Compound	Space group	Theory	Remark	Result
CTh	P-62m	r²SCAN	-	total magnetic moment 0.00 μB per formula unit
CdZnGe2As4	I-4	r²SCAN	-	magnetic moment per formula unit 0.00 μB
CoNiCu	C2/m	LDA	another spin order may be lower	net moment per formula unit 2.06 μB
CaFeO5P	C2/c	r²SCAN	-	magnetic moment 0.00 μB/formula unit
Bi2FeO6Ru	Cm	HSE	another spin order may be lower	magnetic moment per formula unit 6.0 μB
AgMnTe4	C2/m	r²SCAN+rVV10	-	net moment 3.74 μB/formula unit
Cu3FeSe4	P-43m	r²SCAN	-	net moment 3.00 μB/formula unit
Bi12GeO20	I23	r²SCAN+rVV10	-	total magnetic moment 0.00 μB/formula unit